rock-salt SnSe (Fm-3m), holes / r2SCAN + spin-orbit coupling (remark: The undoped crystal's own electrons and holes change the coefficient by 10 μV/K or more up to 10¹⁸ per cm³ at 300 K, up to 10¹⁹ at 600 K and up to 10²⁰ at 900 K, and the second set's often at heavier doping and lower temperature too. Those values, of which some even have their sign reversed, hang on the gap, and on giving electrons and holes the same relaxation time. r2SCAN usually makes a gap too narrow. HSE06 gives these bands a gap of 0.20 eV) / Seebeck coefficient at 300 K (doping 1e+18 per cm³): 166 μV/K / Seebeck coefficient at 300 K (doping 1e+19 per cm³): 268 μV/K / Seebeck coefficient at 300 K (doping 1e+20 per cm³): 98 μV/K / Seebeck coefficient at 300 K (doping 1e+21 per cm³): 45 μV/K
rhombohedral BiAlO3 (11-20)/monoclinic Cu2GeSe3 (010) / r2SCAN+rVV10 / shortest distance across: 1.78 Å
Ba5 P4 (Cmce, no. 64) / DD-r2SCANH / theoretical smallest direct gap: 1.996 eV
Ba8 S4 Se3 (C2/m, no. 12) / r2SCAN+rVV10 / mean Bader basin volume (Ba): 30.8 Å³ / mean Bader basin volume (Se): 42.2 Å³ / mean Bader basin volume (S): 38.3 Å³